Calculations on tetragonal La2PtCuN (P4/mmm) with HSE06 hybrid DFT yield a formation energy of -0.90 eV/atom.

Calculations on monoclinic La3NiCu3 (C2/m) with r2SCAN meta-GGA yield a mean Bader charge (La) of 1.22 e, a mean Bader charge (Ni) of -0.87 e and a mean Bader charge (Cu) of -0.93 e.